crystal  symmetry  case  functional  remark  result  experiment
La3AsO3  R-3  -  r²SCAN  -  energy separation between the two highest valence bands 0.27 eV  -
Sn-Bi compound Sn3Bi  Immm  -  r2SCAN+rVV10  -  principal EFG component Vzz at the Bi site -20.5 ×10²¹ V/m²; asymmetry parameter of the electric field gradient at Bi 0.47; unsigned quadrupole coupling constant (QCC) of Bi 209 MHz; highest zero-field quadrupole resonance frequency of the Bi nuclei 34.2 MHz  -
patrónite (vanadium tetrasulphide)  -  -  r2SCAN+rVV10  -  computed band gap 1.4 eV  band gap 1.0 eV (approximate)
W3Te2Se4  P-6m2  conduction electrons  HSE06+SOC  -  Seebeck coefficient at 900 K and a carrier concentration of 1e+18 cm⁻³ -441 μV/K; Seebeck coefficient at 900 K and a carrier concentration of 1e+19 cm⁻³ -446 μV/K; Seebeck coefficient at 900 K and a carrier concentration of 1e+20 cm⁻³ -259 μV/K; Seebeck coefficient at 900 K and a carrier concentration of 1e+21 cm⁻³ -103 μV/K  -
Sc-Mg-Zn compound ScMgZn  P-62m  -  r²SCAN  -  real part ε1 of the complex permittivity for 633 nm light -11; imaginary dielectric function ε2(633 nm) 15  -
CuGaTeSe(011) slab  I212121  Se-terminated, with Ga beneath and, on the other side, Cu-terminated, with Te beneath  r2SCAN+rVV10  -  average surface energy 0.53 J/m²; mean direction-averaged surface stress (tensile positive) 0.3 N/m  -
Mn-Pt-Au compound MnPt2Au  P4/mmm  -  r²SCAN  -  average Bader volume of Mn 10.0 Å³; average Bader volume of Pt 17.6 Å³; average Bader volume of Au 17.0 Å³  -
La-Mg-Sn compound La2Mg2Sn3  C2/m  -  r²SCAN  -  g(EF) 0.46 per eV per atom  -
Nb-W-Mo compound NbW4Mo  Amm2  Ta_Nb, 1 in 6  r²SCAN  -  a-axis length 4.515 Å; unit-cell parameter b 3.181 Å; cell parameter along the c axis 13.49 Å; average nearest-neighbor distance at the 8-coordinate dopant site 2.773 Å; volume change per atom -0.007 %  -
AgAuBr2F3  P-1  -  HSE  -  highest Ag on-site moment magnitude within atom-centered spheres 0.42 μ_B  -
TlY2CuTe4 (thallium yttrium copper telluride)  Cmcm  -  r2SCAN+rVV10  -  hull distance 11 meV atom⁻¹; crystal binding energy relative to isolated atoms 4.30 eV per atom; mass per unit volume 6.51 g cm⁻³; DFT+SOC formation energy -1.124 eV per atom  -
NaNCO  R-3  -  LDA  -  computed band gap 4.9 eV  -
Zr4Ta2In3N3 (zirconium tantalum indium nitride)  C2/c  -  r²SCAN  -  bulk resistivity times mean free path along the axis where the product is largest 44.3 ×10⁻¹⁶ Ω m²  -
Ag2SnGeS4  Pmn21  conduction electrons  HSE06+SOC  -  maximum power factor divided by relaxation time at 300 K with a Seebeck coefficient magnitude of at least 100 μV/K 18 ×10¹⁰ W/(m K² s)  -
C4H12Co2N2O8P2  P-1  -  r2SCAN+U+rVV10  -  N 2p orbital occupancy per atom 3.4; centroid of the occupied N 2p PDOS (E_VBM = 0) -7.35 eV; H 1s orbital occupancy per atom 0.6; centroid of the occupied H 1s PDOS (E_VBM = 0) -6.18 eV; Co 3d orbital occupancy per atom 7.2; centroid of the occupied Co 3d PDOS (E_VBM = 0) -2.33 eV  -
Cr5MnSi2 (chromium manganese silicide)  P-4m2  -  r²SCAN  -  perceptual lightness L* 81; redness (a*) 0.00; b* (CIELAB color) 0.00; chroma in the CIE L*a*b* colour space 1  -
RbAgZrSeS2  P21/m  gap: HSE06, wavelength: 589, thickness: 500  r2SCAN with independent particles and HSE06's gap, where absorption reaches 1 per μm  by direct transitions alone, 0.91 eV above the indirect gap  photon energy at α = 1 × 10⁴ cm⁻¹ 2.05 eV  -
CaIrAl4Si2 (calcium iridium aluminum silicide)  P4/mmm  Ta_Ca, 1 in 4  GGA-PBEsol  -  DOS near EF (about ±0.4 eV) 0.354 states/eV per atom  -
Ga2TeSe  C2/m  ultrathin sheet, 3 layers  HSE06+D3(BJ)  -  E_vac − E_CBM 3.9 eV  -
MgNi3C (magnesium nickel carbide)  Pm-3m  -  BEEF-vdW  -  total magnetic moment per atom 0.0 μB per atom  -
KZn(CO3)F  P-6c2  at 300 K  r²SCAN  -  third-order anharmonic force in classically sampled thermal configurations as a percent of the harmonic force 15  -
SnCd2SSe2  P3m1  -  GGA-PBEsol  without LO-TO splitting  top zone-centre optical mode 206 cm^-1  -
silicon(IV) oxide (SiO2)  I-42d  -  r²SCAN  -  mass per unit volume 2.99 g cm⁻³; energy relative to competing phases 94 meV atom⁻¹; crystal binding energy relative to isolated atoms 6.38 eV per atom  SiO2 (amorphous, fused quartz fiber): density 2.2 g/cm³; SiO2 (phase not stated): cohesive energy 1864.9 kJ/mol (standard enthalpy of atomization)
Ba4Si2Te5Se3(100) slab  P1  terminated by Se (out of TeSe), with Ba2SiTe2 and 2 Se beneath, from the bulk band edges  HSE  -  E_vac − E_CBM 3.4 eV  -
Y2TaMoCSi2  Cm  on the lattice of Y2CrMoCSi2  MN15-L  -  DOS near EF (about ±0.2 eV) 0.390 states/eV per atom  -
CrMoF6 (chromium molybdenum fluoride)  R-3  (01-12) face, F-terminated, with 2 F beneath  r2SCAN+U  -  outward relaxation of surface F atoms relative to the slab center -0.10 Å  -
Ga6AsP3Sb2  P1  -  r²SCAN  -  frequency of the lowest Γ-point optical mode (negative values denote imaginary frequencies) 62.58 cm^-1  -
Pb3Sn2SeTe4(100) slab  I4/mmm  8.9 Å film  GGA-PBEsol  -  computed band gap 0.3 eV  -
BaSi3 (barium silicide)  P63/mmc  -  r²SCAN  -  g(EF) 0.34 per eV per atom  -
vanadyl molybdate (VMoO5)  P4/n  Au_Mo, 1 in 4  GGA-PBEsol  -  DOS near EF (about ±0.4 eV) 0.088 states/eV per atom; spin polarization near the Fermi level -5.01 %; total magnetization of the cell 0.992 μ_B; maximum local spin moment 0.357 μ_B  -
ScZrPSe  R3m  -  r²SCAN  -  reflectance at 450 nm 33 %; reflectance at 550 nm 33 %; reflectance at 633 nm 41 %; reflectance at 650 nm 44 %  -
tetragonal Nb5Si3(110) on a monoclinic Lu2SiO5(11-1) substrate  -  -  r2SCAN+rVV10 with HSE06 band edges  this method failed a lab check: a barrier's change between two metals on one substrate  barrier height ΦBn 1.55 eV; barrier height ΦBp 4.97 eV  -